First-principles data

DFT (PBEsol) predicts that stannite-type CuMn2InSe4 (I-42m) has a cell volume of 375.3 Å³, a number of atoms in the cell of 16 and a volume per atom of 23.46 Å³.

HSE06 hybrid DFT gives rhombohedral LiTaS3 (R3c, #161) a cell volume (hexagonal axes) of 569.8 Å³, a number of formula units Z of 6 and a volume per atom of 18.99 Å³.

r2SCAN+D3(BJ) gives cubic gallium arsenide a cell volume of 180.6 Å³, a number of atoms in the cell of 8 and a volume per atom of 22.58 Å³.

r2SCAN meta-GGA gives orthorhombic Ti3SiO (Cmcm, #63) a cell volume (20 atoms) of 259.2 Å³.

MACE-MPA-0 (machine-learned potential) gives tetragonal NiSO (P4/nmm, #129) a cell volume of 86.65 Å³, a number of atoms in the cell of 6 and a volume per atom of 14.44 Å³.

PET-OMat-S (machine-learned potential) predicts that delta-Ni5Ga3 has a cell volume of 190.1 Å³ and a number of formula units Z of 2.

rSCAN predicts that LaScO3 (P3m1) has a cell volume of 69.13 Å³ and a number of atoms in the cell of 5.

HISS gives SrFe2C2 (I4/mmm) a cell volume of 124.8 Å³ and a number of atoms in the cell of 10.

DFT (PBEsol) gives cubic CaLaAl4 (F-43m, #216) a cell volume (Z = 4) of 512.5 Å³ and a volume per atom of 21.36 Å³.

r2SCAN+rVV10 gives Fe2NbSb (P3m1) a cell volume (Z = 6) of 381.4 Å³ and a volume per atom of 15.89 Å³.

GFN1-xTB (tight binding) gives monoclinic Sn4SiGe5 (Cm, #8) a cell volume of 536.5 Å³, a number of formula units Z of 2 and a volume per atom of 26.82 Å³.

r2SCAN+U gives orthorhombic RbMgFeF6 (Imma, #74) a cell volume of 545.0 Å³, a number of formula units Z of 4 and a volume per atom of 15.14 Å³.

DFT (PBEsol) predicts that hexagonal Y3CuPbS7 (P63, #173) has a cell volume of 500.1 Å³ and a number of formula units Z of 2.

r2SCAN meta-GGA gives rhombohedral YSc2In2N5 (R-3m, #166) a cell volume (hexagonal axes) of 377.1 Å³ and a number of formula units Z of 3.

r2SCAN meta-GGA gives tetragonal Hf2TiC3 (I4/mmm, #139) a cell volume (12 atoms) of 141.4 Å³ and a volume per atom of 11.79 Å³.

DFT (PBEsol) predicts that B2 NiAl (Pm-3m) has a cell volume (Z = 1) of 23.46 Å³.

r2SCAN meta-GGA gives rhombohedral lanthanum chromite (LaCrO3) (R-3c, #167) (remark: not the ground state) a cell volume (hexagonal axes) of 354.5 Å³ and a number of atoms in the cell of 30.

MACE-MPA-0 (machine-learned potential) gives FeIr4Al3 (P4/mmm) a cell volume of 110.0 Å³ and a number of formula units Z of 1.

HSE06+D3 predicts that orthorhombic molybdenum trioxide has a cell volume (Z = 4) of 201.1 Å³.

SCAN+rVV10 predicts that SrAg5 (P6/mmm) has a cell volume of 126.8 Å³, a number of formula units Z of 1 and a volume per atom of 21.13 Å³.

HSEsol gives orthorhombic BaSrCdP2 (Cmc21, #36) a cell volume (Z = 4) of 553.4 Å³.

DFT (PBEsol) predicts that monoclinic MgBiS2Br (C2/m, #12) has a cell volume (Z = 4) of 463.9 Å³.

DFT-LDA predicts that InGaAl3N5 (Imm2) has a cell volume of 225.7 Å³ and a number of atoms in the cell of 20.

DFT (PBEsol) gives rhombohedral NaLi2Rh3S6 (R-3, #148) a cell volume (hexagonal axes, Z = 3) of 583.7 Å³.

PET-MAD-S 1.6 (machine-learned potential) gives monoclinic OsSbTe (P21/c, #14) a cell volume of 270.8 Å³, a number of atoms in the cell of 12 and a volume per atom of 22.57 Å³.

optB88-vdW gives trigonal SrAg2Te2 (P-3m1, #164) a cell volume of 148.9 Å³, a number of atoms in the cell of 5 and a volume per atom of 29.78 Å³.

rev-vdW-DF2 gives orthorhombic Ca2AgAuCu2Si4 (C222, #21) a cell volume (20 atoms) of 354.8 Å³ and a volume per atom of 17.74 Å³.

EAM (force field) predicts that orthorhombic Fe2PtNi (Pmmm, #47) has a cell volume (Z = 1) of 47.31 Å³.

HSE06 hybrid DFT gives tetragonal Lu5Co4Cu (P4/mmm, #123) (remark: doubtful) a cell volume (10 atoms) of 193.9 Å³ and a volume per atom of 19.39 Å³.

r2SCAN meta-GGA predicts that triclinic CaPd7Au4 (P-1, #2) has a cell volume (12 atoms) of 197.0 Å³.

r2SCAN meta-GGA gives orthorhombic Ti3H2 (Immm, #71) a cell volume (Z = 2) of 114.3 Å³.

DFT (PBEsol) gives tetragonal FeRh3AlGa (I4/mmm, #139) a cell volume (Z = 4) of 315.6 Å³ and a volume per atom of 13.15 Å³.